First-principles data

CrMoB2 (Amm2) / SevenNet-0 (machine-learned potential) / unit-cell volume (8 atoms) 75.46 Å³